Simulation summary

With HSE06 + spin-orbit coupling, we obtain for electrons in K2NiAs2 (space group Cmcm) a (PF/τ)_max (300 K, abs(S) ≥ 100 μV/K) of 14 ×10¹⁰ W/(m K² s) and a (PF/τ)_max (600 K, abs(S) ≥ 100 μV/K) of 37 ×10¹⁰ W/(m K² s).
With DFT-LDA, we obtain for rhombohedral Br₂ClK (space group R-3m) a reciprocal of the direction-averaged inverse hole effective mass of 1.668 m₀, an ω_max(Γ) of the simulation cell of 221.5 1/cm and an energy relative to the composition-weighted average of KBr₃ and KCl₃ in their R-3m forms of 62.17 meV per atom.
Calculations on tetragonal AgPd₆Rh (space group P4/mmm) with r2SCAN meta-GGA yield an E_f of 0.02 eV per atom.
Calculations on trigonal Br₆Pu₂Rb (space group P-31m) with r2SCAN+U yield an E_f of -2.01 eV per atom.
Calculations on monoclinic AuHfZn₁₁ (space group C2/m) with r2SCAN meta-GGA yield an elastic constant C44 of 76.9 GPa, an elastic constant C55 of 65.4 GPa, an elastic constant C66 of 62.2 GPa, an elastic constant C15 of -2.2 GPa, an elastic constant C25 of -1.4 GPa and an elastic constant C35 of -4.5 GPa.
With r2SCAN shifted to the HSE06 gap, we obtain for tetragonal Cl₂F₂KRb (space group I4mm) a theoretical absorption onset energy minus bandgap of 0.49 eV, a lowest photon energy with direct absorption coefficient α_dir ≥ 10 μm⁻¹ of 5.02 eV, an absorption coefficient at 589 nm from direct transitions of 0.00 per μm and an ideal PCE at 0.5 μm absorber thickness (direct transitions only) of 0.0 %.
Calculations on Y2MgCu2 (space group P4/mbm) with r2SCAN meta-GGA yield an Y 4d projected DOS at the Fermi level (states/eV per Y atom) of 1.64 and a Cu 3d projected DOS at the Fermi level (states/eV per Cu atom) of 0.088.
Calculations on rhombohedral CLa₄PtSe₂ (space group R-3m) with r2SCAN meta-GGA yield a cell volume per atom of 26.6 A^3/atom.